Calculated properties

Compound, Space group, Theory, Result
RuP2O7, P-1, r2SCAN, maximum spin moment within an atomic sphere 1.13 μB
PdRhF6, R-3, r2SCAN, maximum spin moment within an atomic sphere 0.73 μB
La2CoPdO6, P21/c, r2SCAN+U, maximum spin moment within an atomic sphere 2.51 μB; stabilization energy of the best altermagnetic state over the best competing magnetic state -12 meV per magnetic atom
Mg3MnAu12, P4/mmm, r2SCAN, maximum spin moment within an atomic sphere 4.40 μB
BaMnSnSe4, Fdd2, r2SCAN+rVV10, maximum spin moment within an atomic sphere 4.27 μB; average spin splitting in the highest 1 eV of occupied states 0.008 eV; average spin splitting in the lowest 1 eV of unoccupied states 0.010 eV; stabilization energy of the best altermagnetic state over the best competing magnetic state 0.1 meV per magnetic atom
YMn4Si2, Cmmm, r2SCAN, maximum spin moment within an atomic sphere 3.45 μB
NiVTe4, C2/m, r2SCAN+rVV10, maximum spin moment within an atomic sphere 1.75 μB
CsLiUSe3, Cmcm, r2SCAN+rVV10, maximum spin moment within an atomic sphere 1.99 μB
ZrZnAl, Imma, r2SCAN, maximum spin moment within an atomic sphere 0.37 μB
FeV2Se5, Cmcm, r2SCAN+rVV10, maximum spin moment within an atomic sphere 3.01 μB; stabilization energy of the best altermagnetic state over the best competing magnetic state -132 meV per magnetic atom
Ba3Te, R-3m, r2SCAN+rVV10, maximum spin moment within an atomic sphere 0.06 μB
Ti5Bi2, C2/m, r2SCAN, maximum spin moment within an atomic sphere 1.02 μB
layered perovskite Rb2MnF4, -, r2SCAN+U, maximum spin moment within an atomic sphere 4.25 μB
Ti3FeC, Cmcm, r2SCAN, maximum spin moment within an atomic sphere 2.18 μB
K2ReI6, P21/c, r2SCAN+rVV10, maximum spin moment within an atomic sphere 2.12 μB; average spin splitting in the highest 1 eV of occupied states 0.016 eV; average spin splitting in the lowest 1 eV of unoccupied states 0.005 eV; stabilization energy of the best altermagnetic state over the best competing magnetic state 0.9 meV per magnetic atom
V2Co3Pt, Cmmm, r2SCAN, maximum spin moment within an atomic sphere 1.54 μB
BaCuSi2O6, I4/mmm, r2SCAN, maximum spin moment within an atomic sphere 0.67 μB
Cs2SrPuO4, P2/m, r2SCAN+U, maximum spin moment within an atomic sphere 3.56 μB
Fe2CoSi, P4mm, r2SCAN, maximum spin moment within an atomic sphere 3.00 μB
Zr2MnSi2, C2/m, r2SCAN, maximum spin moment within an atomic sphere 2.89 μB
TiV4Mn, C2/m, r2SCAN, maximum spin moment within an atomic sphere 2.36 μB
Ba2MnPd4As3, P-4m2, r2SCAN, maximum spin moment within an atomic sphere 4.18 μB
Cu5F8, C2/m, r2SCAN+U, maximum spin moment within an atomic sphere 0.78 μB
SrPdIO6, C2, r2SCAN, maximum spin moment within an atomic sphere 0.55 μB